Calculated properties

Crystal & Space group & Functional & Compression modulus [GPa] \\
\hline
SrIrPdAl5 & Imm2 & r2SCAN & 80 \\
Sc4AsTe3 & P63/mmc & r2SCAN+rVV10 & 76 \\
MgRhZn & Amm2 & r2SCAN & 122 \\
Sr2Mg2ZnCu3Si4 & Cm & r2SCAN & 72 \\
Zr2Ni2Cu5 & C2/m & r2SCAN & 164 \\
LaMgZnIn2 & I-4m2 & r2SCAN & 58 \\
WPd3 & Pm-3m & PBEsol & 249 \\
Tb2Pt3Al5 & Cmc21 & r2SCAN & 124 \\